Simulation summary

CrAlH6 (chromium aluminum hydride) (No. 148); GGA-PBEsol; lowest q = 0 optical phonon frequency ν_opt (minus sign if imaginary) 222.6 cm^-1
Ru-Pt-Ni compound RuPt3Ni2 (No. 156); r²SCAN; lowest q = 0 optical phonon frequency ν_opt (minus sign if imaginary) 35.51 cm^-1
K2CaCl4 (C2/m); MACE-MPA-0 (machine-learned potential); lowest q = 0 optical phonon frequency ν_opt (minus sign if imaginary) 23.35 cm^-1
ordered Si0.5Sn0.5 (No. 186), +2% biaxial strain parallel to (0001), zero out-of-plane strain; PET-OMAD-S (machine-learned potential); lowest q = 0 optical phonon frequency ν_opt (minus sign if imaginary) 27.73 cm^-1